Calculated properties

1. Al₅AsP₂Sb₂ (Cm, no. 8): ωB97X calculated largest gap near EF 5.276 eV, calculated energy gap between occupied and unoccupied states 5.276 eV
2. AgO₃Ta (R3c, no. 161), hole carriers: HSE06 + SOC thermoelectric power at room temperature and a carrier density of 1e+18 cm⁻³ 769 μV K⁻¹, thermoelectric power at room temperature and a carrier density of 1e+19 cm⁻³ 570 μV K⁻¹, thermoelectric power at room temperature and a carrier density of 1e+20 cm⁻³ 374 μV K⁻¹, thermoelectric power at room temperature and a carrier density of 1e+21 cm⁻³ 187 μV K⁻¹
3. Li4PdSbO6 (C2): r2SCAN shifted to the HSE06 gap n (λ = 589 nm, E nearly ⊥ ab) 2.11, refractive index at 589 nm for light polarized at 8° to b 2.26, refractive index at 589 nm in a direction 7° from the a axis 2.36
4. C₁₄H₁₂ClNO₂ (P1̄, no. 2): r2SCAN+rVV10 atomic volume 9.8 Å³/atom